With r2SCAN, we obtain for MgAgAs-type ErNiSb (T = 600 K) a median mean free path (MFP) of heat-conducting phonons of 17 nm, a median group velocity v_g of the heat carriers of 2.4 km/s and a median heat-carrier lifetime of 7.8 ps.

Calculations on Ba₄LaMn₃O₁₂ in R-3m, rhombohedral (T = 300 K) with r²SCAN+U yield a median mean free path (MFP) of heat-conducting phonons of 3.0 nm, a median group velocity v_g of the heat carriers of 2.1 km/s and a median heat-carrier lifetime of 1.8 ps.

Calculations on ZnCoCr4O8 in F-43m (at 600 K) with r²SCAN+U yield a median mean free path (MFP) of heat-conducting phonons of 82 nm, a median group velocity v_g of the heat carriers of 3.8 km/s and a median heat-carrier lifetime of 19 ps.

With r2SCAN, we obtain for K₃ZrIr₂O₉ in P6₃/mmc, hexagonal (T = 600 K) a median mean free path (MFP) of heat-conducting phonons of 12 nm, a median group velocity v_g of the heat carriers of 2.8 km/s and a median heat-carrier lifetime of 4.1 ps.

With r2SCAN, we obtain for Dy₃NiGaS₇ in P6₃, hexagonal (T = 600 K) a median mean free path (MFP) of heat-conducting phonons of 16 nm, a median group velocity v_g of the heat carriers of 2.2 km/s and a median heat-carrier lifetime of 7.2 ps.

With r2SCAN, we obtain for PtAlCrO6 in P42nm (at 600 K) a median mean free path (MFP) of heat-conducting phonons of 48 nm, a median group velocity v_g of the heat carriers of 4.0 km/s and a median heat-carrier lifetime of 11 ps.

With r2SCAN, we obtain for Cu2BeGeS4 in I-42m (at 600 K) a median mean free path (MFP) of heat-conducting phonons of 54 nm, a median group velocity v_g of the heat carriers of 2.8 km/s and a median heat-carrier lifetime of 17 ps.

With r²SCAN+rVV10, we obtain for Na6MnTe4 in P63mc (at 300 K) a median mean free path (MFP) of heat-conducting phonons of 15 nm, a median group velocity v_g of the heat carriers of 1.4 km/s and a median heat-carrier lifetime of 10 ps.

With r²SCAN+rVV10, we obtain for Pd₃P₂Se₆S₂ in P-3m1, trigonal (T = 300 K) a median mean free path (MFP) of heat-conducting phonons of 38 nm, a median group velocity v_g of the heat carriers of 1.4 km/s and a median heat-carrier lifetime of 22 ps.

Calculations on Cd₃SeS₂ in Fdd2, orthorhombic (T = 300 K) with r²SCAN+rVV10 yield a median mean free path (MFP) of heat-conducting phonons of 110 nm, a median group velocity v_g of the heat carriers of 1.8 km/s and a median heat-carrier lifetime of 60 ps.

Calculations on CdSnAsP in I2₁2₁2₁, orthorhombic (T = 300 K) with r²SCAN+rVV10 yield a median mean free path (MFP) of heat-conducting phonons of 310 nm, a median group velocity v_g of the heat carriers of 2.2 km/s and a median heat-carrier lifetime of 140 ps.

With r2SCAN, we obtain for TiMnIrSi in F-43m, cubic (T = 300 K) a median mean free path (MFP) of heat-conducting phonons of 59 nm, a median group velocity v_g of the heat carriers of 3.1 km/s and a median heat-carrier lifetime of 16 ps.